monoclinic Nb2P4O15 in P2_1, conduction electrons
functional: r²SCAN with spin–orbit coupling
remark: The electrons are so heavy that they may hop rather than move in bands, which the calculation assumes
(S²σ/τ)_max at T = 300 K: 3.2 ×10¹⁰ W/(m K² s)
(S²σ/τ)_max at T = 600 K: 2.8 ×10¹⁰ W/(m K² s)
(S²σ/τ)_max at T = 900 K: 2.3 ×10¹⁰ W/(m K² s)

BaAlGeF in P4/nmm, holes
functional: HSE06 with spin–orbit coupling
(S²σ/τ)_max at T = 300 K: 13 ×10¹⁰ W/(m K² s)
(S²σ/τ)_max at T = 600 K: 17 ×10¹⁰ W/(m K² s)
(S²σ/τ)_max at T = 900 K: 21 ×10¹⁰ W/(m K² s)

trigonal neodymium oxycyanamide in P-3m1, conduction electrons
functional: HSE
(PF/τ)_max (300 K, abs(S) ≥ 100 μV/K): 13 ×10¹⁰ W/(m K² s)

tetragonal Ca5As3F in I4/mcm, hole carriers
functional: r²SCAN with spin–orbit coupling
(PF/τ)_max (300 K, abs(S) ≥ 100 μV/K): 4.2 ×10¹⁰ W/(m K² s)

NH4BAsO4F in Cc, holes
functional: HSE06 with spin–orbit coupling
remark: The holes are so heavy that they may hop rather than move in bands, which the calculation assumes
(S²σ/τ)_max at T = 300 K: 5.1 ×10¹⁰ W/(m K² s)
(S²σ/τ)_max at T = 600 K: 4.7 ×10¹⁰ W/(m K² s)
(S²σ/τ)_max at T = 900 K: 4.6 ×10¹⁰ W/(m K² s)

rhombohedral SrLaAsTe in R3m, conduction electrons
functional: HSE06 with spin–orbit coupling
(S²σ/τ)_max at T = 300 K: 11 ×10¹⁰ W/(m K² s)
(S²σ/τ)_max at T = 600 K: 30 ×10¹⁰ W/(m K² s)
(S²σ/τ)_max at T = 900 K: 52 ×10¹⁰ W/(m K² s)

monoclinic Ca3Al2As4 in C2/c, conduction electrons
functional: r²SCAN with spin–orbit coupling
(S²σ/τ)_max at T = 300 K: 15 ×10¹⁰ W/(m K² s)
(S²σ/τ)_max at T = 600 K: 33 ×10¹⁰ W/(m K² s)
(S²σ/τ)_max at T = 900 K: 45 ×10¹⁰ W/(m K² s)

Cu3POSe3 in Cm, holes
functional: HSE06 with spin–orbit coupling
(S²σ/τ)_max at T = 300 K: 3.6 ×10¹⁰ W/(m K² s)
(S²σ/τ)_max at T = 600 K: 11 ×10¹⁰ W/(m K² s)
(S²σ/τ)_max at T = 900 K: 22 ×10¹⁰ W/(m K² s)

orthorhombic thallium(I) metavanadate in Pbcm, conduction electrons
functional: r²SCAN with spin–orbit coupling
remark: The electrons are so heavy that they may hop rather than move in bands, which the calculation assumes
(S²σ/τ)_max at T = 300 K: 12 ×10¹⁰ W/(m K² s)
(S²σ/τ)_max at T = 600 K: 18 ×10¹⁰ W/(m K² s)
(S²σ/τ)_max at T = 900 K: 19 ×10¹⁰ W/(m K² s)

monoclinic KBiP2S6 in P2_1, hole carriers
functional: HSE06 with spin–orbit coupling
(S²σ/τ)_max at T = 300 K: 8.3 ×10¹⁰ W/(m K² s)
(S²σ/τ)_max at T = 600 K: 11 ×10¹⁰ W/(m K² s)
(S²σ/τ)_max at T = 900 K: 12 ×10¹⁰ W/(m K² s)

triclinic InGa3O6 in P-1, hole carriers
functional: r²SCAN with spin–orbit coupling
remark: The holes are so heavy that they may hop rather than move in bands, which the calculation assumes
(S²σ/τ)_max at T = 300 K: 20 ×10¹⁰ W/(m K² s)
(S²σ/τ)_max at T = 600 K: 22 ×10¹⁰ W/(m K² s)
(S²σ/τ)_max at T = 900 K: 23 ×10¹⁰ W/(m K² s)

trigonal SrMgCr2O8 in P-3m1, conduction electrons
functional: HSE06 with spin–orbit coupling
remark: The electrons are so heavy that they may hop rather than move in bands, which the calculation assumes
(S²σ/τ)_max at T = 300 K: 18 ×10¹⁰ W/(m K² s)
(S²σ/τ)_max at T = 600 K: 18 ×10¹⁰ W/(m K² s)
(S²σ/τ)_max at T = 900 K: 16 ×10¹⁰ W/(m K² s)